DFT results

tetragonal Au₆CrHf (No. 123) was studied in DFT (r2SCAN) (remark: not the ground state), where its net moment per formula unit equals 4.81 μB.

Within DFT-LDA, rhombohedral SSeTa (No. 160) is found to have a magnetic moment of 0.00 μB per formula unit.